Calculated properties

According to r2SCAN meta-GGA, a neutral Ge vacancy (V_Ge) in SnGe3O8 (#71) (2b position, fractional coordinates (0, 0.5, 0.5), germanium-rich conditions) has a change of net moment of 0.0 μB.